Simulation summary

DFT-r2SCAN run on paratellurite (TeO2) finished: cell volume V (12 atoms) = 180.5 Å³
HSE06+D3 run on defect chalcopyrite HgGa2Te4 [I-4] finished: conventional cell volume = 425.3 Å³, number of formula units Z = 2
PET-OMAD-S (machine-learned potential) run on Pd3B [P6322] finished: conventional cell volume (Z = 2) = 103.8 Å³, volume per atom = 12.97 Å³
optPBE-vdW run on K4Pd2S5O [No. 8] finished: unit cell volume = 531.3 Å³, number of formula units Z = 2, volume per atom = 22.14 Å³
PBE+U run on SrCaHf2O6 [P4/mmm] finished: conventional cell volume = 139.8 Å³, number of atoms in the cell = 10, volume per atom = 13.98 Å³
DFT-r2SCAN run on Li16Zn8Ge8O31(O2) [No. 1] finished: unit cell volume = 702.6 Å³, number of formula units Z = 1, volume per atom = 10.81 Å³
r2SCAN+D3(BJ)-ATM run on Ga2AsSb [P3m1] finished: unit-cell volume = 101.9 Å³, number of formula units Z = 1
r2SCAN+U run on Ca2Ti5O9 [No. 25] finished: unit-cell volume (Z = 1) = 187.7 Å³, volume per atom = 11.73 Å³
DFT-PBEsol run on cubic ZnS finished: unit cell volume (Z = 4) = 153.8 Å³
DFT-r2SCAN run on UAg2Si2 [No. 129] finished: unit cell volume (10 atoms) = 191.4 Å³
CHGNet 0.3.0 (machine-learned potential) run on NbCd [No. 51] finished: unit cell volume (4 atoms) = 77.22 Å³, volume per atom = 19.31 Å³
DFT-PBEsol run on Ni2Pd7Te [No. 12] finished: volume of the unit cell = 584.8 Å³, number of formula units Z = 4